Calculated properties

With GGA-PBEsol, we obtain for TlO in I4/mmm, tetragonal (with the lattice vectors of InO) a calculated electronic band gap of 0.00 eV. Calculations on Zn6Au2CuTa3 in Cmmm, orthorhombic with HSE yield a calculated electronic band gap of 0.00 eV. With DD-r2SCANH with spin-orbit coupling, we obtain for MoBSe3 in P-3m1, trigonal a calculated electronic band gap of 1.57 eV. Calculations on ZrNa3F7 in Cm, monoclinic with HSE yield a calculated electronic band gap of 8.59 eV. Calculations on VCs2Br5Cl in Fmm2, orthorhombic with HSE yield a calculated electronic band gap of 1.62 eV. With GGA-PBEsol, we obtain for Sn3Zr3Li2N in P63/mcm, hexagonal a calculated electronic band gap of 0.00 eV. Calculations on InPS3Se in P1 (+3% uniaxial strain along [001], other dimensions held) with revTPSS yield a calculated electronic band gap of 2.34 eV. Calculations on C8H16Au2N8Pt in P-1 with HSE yield a calculated electronic band gap of 2.73 eV. Calculations on ScHfTaO6 in P42nm with HSE yield a calculated electronic band gap of 5.13 eV. With HSEsol, we obtain for Ni5Cr in Cmmm, orthorhombic (remark: doubtful: the cell isn't fully relaxed) a calculated electronic band gap of 0.00 eV. With LDA, we obtain for CdI2-type SiS2 a calculated electronic band gap of 1.22 eV. Calculations on AgAuF4 in Immm with HSE yield a calculated electronic band gap of 3.39 eV. Calculations on Ti3VC2Sn2 in P3m1, trigonal with LDA yield a calculated electronic band gap of 0.00 eV. Calculations on Hf3SnSe6Te2 in P2/m with HSE06+D3(BJ) yield a calculated electronic band gap of 0.00 eV. With HSE, we obtain for VScTlCl6 in P-31c, trigonal a calculated electronic band gap of 3.22 eV. With r²SCAN, we obtain for a (0 0 1)-oriented surface of Ni5Co6Fe in Immm, orthorhombic (5.2 Å thin film) a calculated electronic band gap of 0.00 eV.